First-principles data

According to DFT (r2SCAN), LaPd4In2Sn (space group R-3m) has an interband ε2 (0.5 eV) of 68, an interband ε2 (0.75 eV) of 42, an interband ε2 (1 eV) of 33, an interband ε2 (1.25 eV) of 20, an interband ε2 (1.5 eV) of 16 and an interband ε2 (2 eV) of 7.9.